{"compound": "Ta4NiSi", "space_group": "I422", "method": "a learned potential, harmonic, on a structure that the potential relaxed and DFT didn't", "ω_upper/ω_lower of the lowest phonon gap (MLIP, 1 if none)": 1.26, "zero-point energy from a machine-learned potential [meV atom⁻¹]": 35.0, "harmonic lattice entropy at 298 K from ML force field phonons [J/(mol K)]": 190.8}
{"compound": "IrNi5Cu4", "space_group": "P4/mmm", "method": "PBEsol+DMFT", "γ [mJ/(mol K²)]": 44.02}
{"compound": "Sc2ZrAs", "space_group": "Cmcm", "method": "r²SCAN", "energy above the hull (EAH) [meV atom⁻¹]": 102, "crystal binding energy relative to isolated atoms [eV per atom]": 4.89, "N(EF) [per eV per atom]": 0.99, "γ_bare [mJ/(mol K²)]": 9.36, "D_calc [g/cc]": 5.06}
{"compound": "Ti3TaMn8", "space_group": "P3m1", "method": "r²SCAN", "energy above the hull (EAH) [meV atom⁻¹]": 0.0, "crystal binding energy relative to isolated atoms [eV per atom]": 4.11, "N(EF) [per eV per atom]": 0.47, "γ_bare [mJ/(mol K²)]": 13.3, "D_calc [g/cc]": 7.44, "formation energy E_f calculated with spin–orbit coupling (SOC) [eV per atom]": -0.124}
{"compound": "Sr2RuNbO6", "space_group": "I4/m", "method": "r²SCAN", "energy above the hull (EAH) [meV atom⁻¹]": 7, "crystal binding energy relative to isolated atoms [eV per atom]": 6.03, "N(EF) [per eV per atom]": 0.27, "γ_bare [mJ/(mol K²)]": 6.3, "D_calc [g/cc]": 6.15}
{"compound": "ScInN2", "space_group": "Pna2_1", "method": "r2SCAN, harmonic, at constant volume", "harmonic heat capacity CV at 298 K (r2SCAN) [J/(mol K)]": 76.0}
{"compound": "NbAuAl", "space_group": "P6_3/mmc", "method": "PBEsol+DMFT", "γ [mJ/(mol K²)]": 6.294}
{"compound": "Ti3VNi12", "space_group": "P4/mmm", "method": "r²SCAN", "energy above the hull (EAH) [meV atom⁻¹]": 34, "crystal binding energy relative to isolated atoms [eV per atom]": 5.03, "N(EF) [per eV per atom]": 0.27, "γ_bare [mJ/(mol K²)]": 10.2, "D_calc [g/cc]": 8.25}